Simulation summary

Formula  Symmetry  System  Method  Remark  Result
HgHfCl6  R-3  +4.5% uniaxial strain along [0001], other dimensions held  hybrid DFT (HSE06)  -  calculated smallest direct gap 3.282 eV
HfTi2Rh  Immm  -  DFT (r2SCAN)  -  mean Bader atomic volume of hafnium 17.1 Å3; mean Bader atomic volume of titanium 13.4 Å3; mean Bader atomic volume of rhodium 24.4 Å3
orthorhombic SrLaAu3  No. 63  -  DFT-PBEsol  -  net magnetization 0.0 μB per atom
monoclinic Fe3V(PO4)4  No. 6  -  r²SCAN+U  -  electron m* (∥ b) 2.7 m_e; effective electron mass in the a direction 13 m_e
triclinic C26H22CuN4O10  No. 2  -  r²SCAN+rVV10  -  net magnetization 0.0 μB per atom
tetragonal LaYAg2Sb4  No. 99  -  r²SCAN+rVV10  -  L* value 73; a* coordinate in CIELAB color space 0.00; CIE 1976 b* coordinate -2; C* (CIELAB color) 2
hexagonal K2ZrSi3O9  No. 176  V_{O}, Wyckoff position 6h (0.48, 0.39, 0.25)  hybrid DFT (HSE06)  -  (2+/0) charge transition level above the VBM 3.09 eV; (2+/0) charge transition level below the CBM 3.59 eV
tetragonal Na5CuO2Te  No. 123  [100], [001] shear strain component = +1.2%  DFT (r2SCAN)  doubtful: the cell may not be fully relaxed  m_h* (harmonic average over directions) 1.282 m_e
NiSbAs  P2/m  -  DFT (r2SCAN)  -  ⟨ε_2^inter⟩ (800–2500 nm) 29
BiPaSe4  P2/m  -  r²SCAN+rVV10  -  m_e* along c 2.1 m_e; electron m* (∥ b) 2.2 m_e
orthorhombic Nb12RuSn3  No. 47  -  DFT (r2SCAN)  -  real part of the dielectric function at 633 nm -8.1; ε″(633 nm) 30
monoclinic LiCrAmF6  No. 14  -  r²SCAN+U  -  absolute value of the spin moment μ_S at the Cr site (SOC included) 2.78 μB; absolute value of the spin moment μ_S at the Am site (SOC included) 5.70 μB; total spin magnetization with SOC 9.86 μB per formula unit
orthorhombic Zn2ScNO2  No. 36  -  hybrid DFT (HSE06)  -  formation enthalpy -1.7 eV atom⁻¹
monoclinic AlNbO4  C2/m  -  DFT (r2SCAN)  -  V_zz at the Al nucleus 0.38 ×10²¹ V/m²; EFG asymmetry parameter η at the Al site 0.42; unsigned quadrupole coupling constant (QCC) of Al 1.33 MHz; maximum aluminum nuclear quadrupole resonance (NQR) frequency 0.388 MHz; V_zz at the Nb nucleus -9.57 ×10²¹ V/m²; EFG asymmetry parameter η at the Nb site 0.71
monoclinic Ni3Ir  No. 12  -  r²SCAN+SOC  -  net spin magnetization 0.68 T
tetragonal Sr2OPo  No. 129  [001], [110] shear strain component = +4.5%  DFT-PBEsol  -  lowest zone-center optical phonon frequency (negative if imaginary) 38.80 1/cm; one-third of the trace of the high-frequency dielectric tensor 6.093; long-wavelength refractive index n_∞ averaged over polarisation directions 2.468